According to GGA-PBEsol, Ru3Pt [P-6m2, no. 187] (same cell size and shape as Ru3Cu) has an avg. NN distance r_NN of 2.575 angstrom and an average distance from the Pt site to its 12 nearest neighbors of 2.678 angstrom.
According to GGA-PBEsol, VGeSi [I4mm, no. 107] (same cell size and shape as WGeSi) has an avg. NN distance r_NN of 2.607 angstrom and an average distance from the V site to its 10 nearest neighbors of 2.654 angstrom.